Simulation summary

[SCAN+rVV10] LaAg2Pb2 (space group I4/mmm, No. 139): volume = 25.7 Å³/atom
[r2SCAN+rVV10] La6Sb3P2Te (space group C2/m, No. 12): band centre from the Fermi level (filled shells, Sb 5p) = -1.98 eV, electrons per atom (filled shells, P 3p) = 3.9, band centre from the Fermi level (filled shells, P 3p) = -2.38 eV, electrons per atom (filled shells, Te 5s) = 1.6, band centre from the Fermi level (filled shells, Te 5s) = -11.87 eV, electrons per atom (filled shells, Te 5p) = 4.4
[DFT-r2SCAN] AgPdTe2 (space group Pmma, No. 51): permittivity at 633 nm (ε1) = -10, permittivity at 633 nm (ε2) = 12
[r2SCAN+rVV10] MgHg2CdSe4 (space group I-42m): density = 6.32 g/cm³, energy above competing phases = 28 meV/atom, cohesive energy = 2.58 eV/atom
[DFT-PBEsol] Li2CdPbO4 (space group I-42m, No. 121): shear modulus (Hill average) = 21.44 GPa, Young's modulus (Hill average) = 57.38 GPa, elastic constant C11 = 158.0 GPa, elastic constant C12 = 71.41 GPa, elastic constant C13 = 60.29 GPa
[DFT-HSE06] CaGdTiNbO7 (space group Imma, No. 74): calculated band gap = 4.31 eV
[r2SCAN+rVV10 shifted to the HSE06 gap] C6H10BF4N3O2 (space group P2_1, No. 4): refractive index at 589 nm (at 26° from c) = 1.55, refractive index at 589 nm (along b) = 1.63, refractive index at 589 nm (at 28° from a) = 1.67
[DFT-r2SCAN] TaCoRhGa (space group F-43m, No. 216): plasma frequency = 1.44 eV, rms Fermi velocity = 2.75 ×10⁵ m/s, resistivity times mean free path = 66.0 ×10⁻¹⁶ Ω m², spin polarisation of current = 100 %
[HSE06 + spin-orbit coupling] MgCd4O5 (space group I4/m), holes: highest power factor over relaxation time (300 K) = 43 ×10¹⁰ W/(m K² s), highest power factor over relaxation time (600 K) = 81 ×10¹⁰ W/(m K² s), highest power factor over relaxation time (900 K) = 100 ×10¹⁰ W/(m K² s)
[DFT (LDA)] YGaH6 (space group R-3m, No. 166): density of states within about 0.2 eV of the Fermi level = 0.103 states/eV per atom
[r2SCAN+rVV10] TlAgTcBr6 (space group P312, No. 149): distance to the next valence band of its spin = 0.05 eV
[r2SCAN+SOC] Li3AgBr3I (space group Cm, No. 8): volume = 27.9 Å³/atom
[DFT-r2SCAN] BaLa7Mg5Nb3O24 (space group Cm, No. 8): volume = 12.7 Å³/atom
[DFT-r2SCAN] NiAl (space group P6_3/mmc, No. 194): lowest optical phonon at the zone centre (negative if imaginary) = 217.7 cm⁻¹
[vdW-DF] scheelite ZrGeO4, sheared by +4.5% between the [100] and [001] axes (remark: doubtful): hole mass (harmonic mean over directions) = 1.490 m_e
[LAK] Ca2CuO3 (space group Immm, No. 71): formation energy = -2.45 eV/atom
[MACE-MPA-0 (machine-learned potential)] Ni2AuBi (space group F-43m, No. 216): lowest optical phonon at the zone centre (negative if imaginary) = 61.78 cm⁻¹
[r2SCAN + spin-orbit coupling] Fe3Ge (space group Pmmn, No. 59): spin magnetisation = 1.85 T [lab value: Fe3Ge (hexagonal D0_19 (ε), P63/mmc): saturation moment per atom 1.65 μB (0 K)]
[r2SCAN+rVV10] Rb2GeOSe2 (space group C2/m, No. 12) (remark: elastically unstable): elastic constant (C44) = -2.7 GPa, elastic constant (C55) = 12.6 GPa, elastic constant (C66) = 0.0 GPa, elastic constant (C15) = -1.1 GPa, elastic constant (C25) = -2.6 GPa, elastic constant (C35) = -6.9 GPa
[DFT-r2SCAN] Na5Cu3(PO4)4 (space group P-1): plasma frequency = 0.96 eV, rms Fermi velocity = 2.43 ×10⁵ m/s, resistivity times mean free path = 129 ×10⁻¹⁶ Ω m², lowest plasma frequency = 0.08 eV, highest plasma frequency = 1.64 eV, resistivity times mean free path along best axis = 44.1 ×10⁻¹⁶ Ω m²
[vdW-DF-cx] MgY4Se7 (space group Cm, No. 8): electron effective mass = 0.53 m_e
[r2SCAN+rVV10] B2 NpTe: plasma frequency = 2.78 eV, rms Fermi velocity = 4.89 ×10⁵ m/s, resistivity times mean free path = 31.9 ×10⁻¹⁶ Ω m², spin polarisation of current = 48 %
[r2SCAN+rVV10] CsPb2BiBr8 (space group P2/m, No. 10): electron mass (along [101]) = 0.19 m_e, electron mass (along b) = 4.7 m_e, electron mass (along [10−1]) = 6.4 m_e
[DFT-r2SCAN] non-crystalline NiWB (atomic ratio Ni:W:B = 50:38:12) (remark: a learned potential made the glass; this method failed its lab check): total thermal conductivity (100 K) = 2.14 W/(m K), total thermal conductivity (150 K) = 3.06 W/(m K), total thermal conductivity (200 K) = 3.94 W/(m K), total thermal conductivity (250 K) = 4.80 W/(m K), total thermal conductivity (400 K) = 7.35 W/(m K), total thermal conductivity (500 K) = 9.07 W/(m K)
[r2SCAN + spin-orbit coupling] Hf2ON2 (space group I4/mmm), holes: highest power factor over relaxation time (300 K) = 48 ×10¹⁰ W/(m K² s), highest power factor over relaxation time (600 K) = 91 ×10¹⁰ W/(m K² s), highest power factor over relaxation time (900 K) = 130 ×10¹⁰ W/(m K² s)
[DFT-r2SCAN] Sr3Ca2Al5Sn (space group P-6m2, No. 187): colour CIELAB (L*) = 79, colour CIELAB (a*) = 1, colour CIELAB (b*) = 2, colour CIELAB (C*) = 2
[DFT-PBEsol] ZrTi2V6 (space group C2/m, No. 12), external pressure of 10 GPa: lattice constant a = 9.150 Å, lattice constant b = 4.272 Å, lattice constant c = 6.561 Å, density = 6.597 g/cm³, mean distance to the nearest neighbour = 2.495 Å, shortest distance from Ti to its first shell of neighbours = 2.504 Å
[DFT-r2SCAN] Mg2Pd3Ag3 (space group Pmmm): colour CIELAB (L*) = 83, colour CIELAB (a*) = 0.00, colour CIELAB (b*) = 5, colour CIELAB (C*) = 5
[r2SCAN shifted to the HSE06 gap] SrZnF4 (space group Cmc2_1, No. 36): refractive index at long wavelengths = 1.48, electronic permittivity = 2.19, refractive index at 589 nm = 1.49, birefringence at long wavelengths = 0.016, birefringence at 589 nm = 0.016, Abbe number = 98 [lab value: SrZnF4 (I41/a): refractive index 1.455 (at 589 nm)]
[r2SCAN+rVV10] Ca(NH3)2Br2 (space group C2/m, No. 12): mean Bader charge (Ca) = 1.59 e, mean Bader charge (N) = -1.22 e, mean Bader charge (H) = 0.40 e, mean Bader charge (Br) = -0.78 e
[PBEsol+DMFT at 600 K with a fixed double counting] Co4Ga (space group I4/m, No. 87), double counting: fixed, bands: pbesol, kelvin: 600: magnetic ions' share of the states at the poorer edge of the gap by DMFT, taken as 0 if there is no gap or a wide band sets it = 0.00 %
[DFT-PBEsol] ZrNb2Si2C5 (space group R3m, No. 160) (remark: without LO-TO splitting): highest zone-center phonon = 802 cm-1